* strontium nickelate (P6<sub>3</sub>mc, No. 186), -2.25% biaxial strain in the (11-20) plane: HSE06 computed lowest direct band-gap energy E<sub>dir</sub> 3.175 eV, strain energy 8.699 meV per atom, average in-plane normal stress (+ tensile, − compressive) -4.941 GPa
* InGaP<sub>2</sub> (100) [zincblende (110)]/AgInS<sub>2</sub> (110) interface: r²SCAN+rVV10 work of separation 1.47 J/m², minimum atom–atom separation across the interface 2.32 angstrom, interface dipole energy -0.07 eV